DFT results

Calculations on As on Si's site in hexagonal WSi2 [P6222] with r2SCAN with HSE06 band edges (remark: further charges may be stable) yield a transition level ε(+/0) measured from the VBM of 0.44 eV and a transition level ε(+/0) measured down from the CBM of 0.00 eV.

Calculations on an interstitial H atom in monoclinic In3AsP2 [Cc, no. 9] with r2SCAN+rVV10 with HSE06 band edges yield a transition level ε(+/0) measured from the VBM of 1.06 eV and a transition level ε(+/0) measured down from the CBM of 0.01 eV.

Calculations on an Al atom occupying a Zr lattice site in rhombohedral ZrY2CaO6 [R3, no. 146] with HSE06 yield a transition level ε(0/-) measured from the VBM of 1.23 eV and a transition level ε(0/-) measured down from the CBM of 5.00 eV.

Calculations on the Hf vacancy in monoclinic hafnium tetraiodide [C2/c, no. 15] with r2SCAN+rVV10 with HSE06 band edges yield a transition level ε(-/2-) measured from the VBM of 1.68 eV and a transition level ε(-/2-) measured down from the CBM of 1.18 eV.

Calculations on interstitial Au in AuGaS2 [Cc] with r2SCAN with HSE06 band edges yield a transition level ε(+/-) measured from the VBM of 1.47 eV and a transition level ε(+/-) measured down from the CBM of 0.68 eV.

Calculations on a Cl atom occupying an O lattice site in hexagonal gallium iodate [P63, no. 173] (6c (0.05, 0.22, 0.89)) with HSE06 yield a transition level ε(+/0) measured from the VBM of 2.89 eV, a transition level ε(+/0) measured down from the CBM of 2.02 eV, a transition level ε(0/-) measured from the VBM of 2.93 eV and a transition level ε(0/-) measured down from the CBM of 1.97 eV.

With r2SCAN with HSE06 band edges, we obtain for an O atom occupying a N lattice site in tetragonal TiSrN2 [P4/nmm, no. 129] (2c (0.25, 0.25, 0.68)) (remark: further charges may be stable) a transition level ε(+/0) measured from the VBM of 1.95 eV and a transition level ε(+/0) measured down from the CBM of 0.01 eV.

With r2SCAN+rVV10 with HSE06 band edges, we obtain for the Hg vacancy in α-mercury sulfide a transition level ε(2+/0) measured from the VBM of 0.85 eV, a transition level ε(2+/0) measured down from the CBM of 1.36 eV, a transition level ε(0/2-) measured from the VBM of 0.92 eV and a transition level ε(0/2-) measured down from the CBM of 1.29 eV.

With r2SCAN, we obtain for an Al atom occupying a Hf lattice site neighboring a Sc atom occupying a Hf lattice site in orthorhombic hafnium oxide [Pca21, no. 29] (remark: the host may rearrange around Al_Hf–Sc_Hf(0)) a transition level ε(0/2-) measured from the VBM of 0.68 eV.

Calculations on Zn vacancy in ZnAlSbTe [R3m] with r2SCAN+rVV10 with HSE06 band edges (remark: further charges may be stable) yield a transition level ε(-/2-) measured from the VBM of 0.78 eV and a transition level ε(-/2-) measured down from the CBM of 1.27 eV.

Calculations on As vacancy in Ga8As7P [F-43m] (site 4a at 0 0 0) with HSE06 (remark: further charges may be stable) yield a transition level ε(3+/+) measured from the VBM of 0.07 eV, a transition level ε(3+/+) measured down from the CBM of 1.42 eV, a transition level ε(+/0) measured from the VBM of 1.49 eV and a transition level ε(+/0) measured down from the CBM of 0.00 eV.

With r2SCAN+rVV10 with HSE06 band edges, we obtain for a N atom occupying a Te lattice site in rhombohedral SiAsTe3 [R-3, no. 148] a transition level ε(0/-) measured from the VBM of 0.01 eV and a transition level ε(0/-) measured down from the CBM of 1.02 eV.

With PBE0, we obtain for an Al atom occupying a Zr lattice site neighboring a La atom occupying a Hf lattice site in ordered Hf0.5Zr0.5O2 [Pc, no. 7] (atomically ordered alloy) (remark: the host may rearrange around Al_Zr–La_Hf(+2); the host may rearrange around Al_Zr–La_Hf(+1)) a transition level ε(2+/+) measured from the VBM of 0.82 eV.

With r2SCAN with HSE06 band edges, we obtain for the Ti vacancy in tetragonal TiCu2Rb2S4 [P42/mcm, no. 132] a transition level ε(2-/3-) measured from the VBM of 2.55 eV and a transition level ε(2-/3-) measured down from the CBM of 0.09 eV.

With r2SCAN+rVV10 with HSE06 band edges, we obtain for interstitial Te in rock-salt strontium telluride [Fm-3m, no. 225] a transition level ε(+/0) measured from the VBM of 0.32 eV and a transition level ε(+/0) measured down from the CBM of 2.12 eV.

Calculations on a Si atom occupying a B lattice site in orthorhombic TaCsB2O6 [Pmn21, no. 31] with r2SCAN with HSE06 band edges yield a transition level ε(+/0) measured from the VBM of 3.20 eV, a transition level ε(+/0) measured down from the CBM of 1.74 eV, a transition level ε(0/-) measured from the VBM of 3.35 eV and a transition level ε(0/-) measured down from the CBM of 1.59 eV.

Calculations on an O atom occupying an As lattice site in orthorhombic silicon diarsenide [Pbam, no. 55] (Wyckoff position 4g (0.17, 0.29, 0)) with DD-RSH-CAM yield a transition level ε(+/0) measured from the VBM of 0.40 eV, a transition level ε(+/0) measured down from the CBM of 1.12 eV, a transition level ε(0/-) measured from the VBM of 1.05 eV and a transition level ε(0/-) measured down from the CBM of 0.48 eV.

Calculations on a Ba atom occupying a Rb lattice site in rhombohedral DyRbS2 [R-3m, no. 166] with HSE06 (remark: 4f levels left out) yield a transition level ε(+/0) measured from the VBM of 3.13 eV and a transition level ε(+/0) measured down from the CBM of 0.06 eV.

Calculations on Mg on Al's site in GaAlP2 [R3m] with r2SCAN with HSE06 band edges yield a transition level ε(0/-) measured from the VBM of 0.07 eV and a transition level ε(0/-) measured down from the CBM of 2.19 eV.

With r2SCAN with HSE06 band edges, we obtain for a Nd atom occupying an Ag lattice site in alpha-silver gallium oxide [R-3m, no. 166] (remark: further charges may be stable; 4f levels left out) a transition level ε(2+/+) measured from the VBM of 1.84 eV, a transition level ε(2+/+) measured down from the CBM of 0.18 eV, a transition level ε(+/0) measured from the VBM of 1.98 eV and a transition level ε(+/0) measured down from the CBM of 0.04 eV.

With DD-RSH-CAM, we obtain for an interstitial H atom in monoclinic ordered In0.125Al0.875N [Cm, no. 8] a transition level ε(+/-) measured from the VBM of 3.86 eV and a transition level ε(+/-) measured down from the CBM of 1.42 eV.

With HSE06, we obtain for a Si atom occupying an Al site in amorphous Al2HfO5 (average over sites) (remark: this method failed its lab check; a learned potential made the glass; the carrier often lies away from the defect) a transition level ε(+/0) measured from the VBM of 4.92 eV and a transition level ε(+/0) measured down from the CBM of 0.82 eV.

With r2SCAN, we obtain for an interstitial Mg atom in amorphous Y2O3 (average over sites) (remark: the same calculation in HSE06 failed its lab check; a learned potential made the glass) a transition level ε(2+/+) measured from the VBM of 3.71 eV, a transition level ε(+/0) measured from the VBM of 3.73 eV and a transition level ε(2+/0) measured from the VBM of 3.72 eV.

Calculations on the Te vacancy in monoclinic Ga2Ag2TeSe3 [C2, no. 5] with DD-RSH-CAM yield a transition level ε(2+/0) measured from the VBM of 0.69 eV, a transition level ε(2+/0) measured down from the CBM of 1.06 eV, a transition level ε(0/-) measured from the VBM of 1.27 eV, a transition level ε(0/-) measured down from the CBM of 0.48 eV, a transition level ε(-/2-) measured from the VBM of 1.46 eV and a transition level ε(-/2-) measured down from the CBM of 0.30 eV.